Crystal & Symmetry & Functional & Result \\
\hline
PbSe2 & I4/mcm & MACE-MPA-0 (machine-learned potential) & unit cell volume (Z = 4) 329.3 Å³; volume per atom 27.45 Å³ \\
RbAlBr₄ & #62 & r2SCAN+rVV10 & volume of the conventional unit cell 831.8 Å³; number of atoms in the cell 24; volume per atom 34.66 Å³ \\
Ta3As5 & P4/mmm & r²SCAN & cell volume V (Z = 1) 136.2 Å³; volume per atom 17.02 Å³ \\
InAl3P4 & Pmm2 & LDA & unit cell volume 168.8 Å³; number of atoms in the cell 8 \\
Ir₃Ge₂Te & #14 & r2SCAN+rVV10 & cell volume (24 atoms) 407.0 Å³; volume per atom 16.96 Å³ \\
SnPt4S3Se7 & P3m1 & GFN1-xTB (tight binding) & cell volume V (Z = 1) 269.2 Å³ \\
2H beta-GaSe & - & HSE06+D3(BJ) & unit-cell volume (Z = 4) 188.1 Å³; volume per atom 23.51 Å³ \\
GaAlSb₂ & #115 & PBE+D3(BJ) & conventional cell volume 115.5 Å³; number of formula units Z 1 \\
NiCo₃Si₈ & #65 & GFN1-xTB (tight binding) & unit cell volume 333.4 Å³; number of formula units Z 2 \\
CuFeSe₂ & #111 & r²SCAN & unit cell volume 171.7 Å³; number of formula units Z 2 \\
Pd₃Ni₃GeSi₂ & #174 & GGA-PBE & conventional cell volume (9 atoms) 118.1 Å³ \\
ScGaO₃ & #148 & PET-OMat-S (machine-learned potential) & conventional cell volume (hexagonal axes, 30 atoms) 330.5 Å³ \\